Calculated properties

Crystal, Space group, Case, Theory, Remark, Surface energy γ [J m-2]
Ca1 Fe1 Li1 N2, #156, (10-10) surface, DFT (r2SCAN), may be polar, 1.2
Co7 Pb1 Pd24, #221, (210) surface, DFT (r2SCAN), -, 1.7